compound; space group; theory; result
cubic Zr₃NbO; Pm3̄m; r²SCAN; "mean atoms-in-molecules (AIM) basin volume for Zr 17.4 Å^3; mean atoms-in-molecules (AIM) basin volume for Nb 28.2 Å^3; mean atoms-in-molecules (AIM) basin volume for O 10.1 Å^3"
orthorhombic Mg₂CrGa₃; Cmcm; r²SCAN; "mean atoms-in-molecules (AIM) basin volume for Mg 6.8 Å^3; mean atoms-in-molecules (AIM) basin volume for Cr 16.9 Å^3; mean atoms-in-molecules (AIM) basin volume for Ga 24.2 Å^3"
Sr6AlSb2; P-62m; r²SCAN+rVV10; "mean atoms-in-molecules (AIM) basin volume for Sr 24.9 Å^3; mean atoms-in-molecules (AIM) basin volume for Al 65.8 Å^3; mean atoms-in-molecules (AIM) basin volume for Sb 60.6 Å^3"
orthorhombic Au₄Zn₃In; Pmma; r²SCAN; "mean atoms-in-molecules (AIM) basin volume for Au 20.6 Å^3; mean atoms-in-molecules (AIM) basin volume for Zn 11.9 Å^3; mean atoms-in-molecules (AIM) basin volume for In 15.9 Å^3"